Computed values

According to r2SCAN, Ba5Si3F [I4/mcm] has an average interband ε₂ between 800 and 2500 nm of 5.6.

According to r²SCAN with HSE06 band edges, rhombohedral AgBS₂ [R3c] has a p-type doping limit above the VBM of 0.04 eV and a depth of the n-type pinning level below E_C of 1.42 eV.